{"compound": "MgGa2Te4", "space_group": "R-3m", "method": "HSE06+D3(BJ)", "lowest q = 0 optical phonon frequency ν_opt (minus sign if imaginary) [cm^-1]": 28.27}
{"compound": "BaPdInAl", "space_group": "R3m, No. 160", "method": "PBEsol", "average volume per atom [Å^3/atom]": 26.3}
{"compound": "Pb2ZrTiO6", "space_group": "P4mm, No. 99", "system": "(110) facet, top layer Pb2O2, then ZrTiO4 and, on the other side, top layer ZrTiO4, then Pb2O2", "method": "r2SCAN", "average surface energy of the two slab faces [J/m^2]": 0.90, "average isotropic surface stress (positive = tensile) [N/m]": 1.7}
{"compound": "chalcopyrite CuFeS2", "system": "on the r2SCAN structure", "method": "G0W0 from r2SCAN with spin-orbit coupling", "calculated Eg [eV]": 0.77, "measured": "band gap = 0.53 eV (chalcopyrite, 298 K)"}
{"compound": "Nb/Ga2AsSb(001) interface", "method": "r2SCAN", "interface energy E_int [J/m^2]": 0.314}
{"compound": "La4Mg3Ni2", "space_group": "P2/m, No. 10", "method": "r2SCAN", "shear elastic modulus [GPa]": 14, "Young's modulus of elasticity [GPa]": 37}
{"compound": "SrAgSn", "space_group": "Pnma, No. 62", "method": "r2SCAN", "free-carrier plasma energy without interband screening [eV]": 3.31, "unscreened plasma energy (minimum over polarisation directions) [eV]": 2.53, "lowest bulk plasmon energy [eV]": 11.38, "percentage of solar radiation absorbed by an opaque slab [%]": 51, "luminous transmittance T_lum for a 10 nm thin film [%]": 24, "hyperbolic bandwidth [eV]": 0.00}
{"compound": "Ba2Gd(CO3)2F3", "space_group": "Pbcn, No. 60", "method": "r2SCAN", "nearest-neighbour C–O distance [angstrom]": 1.27, "nearest-neighbour Gd–F distance [angstrom]": 2.32, "nearest-neighbour Ba–F distance [angstrom]": 2.58}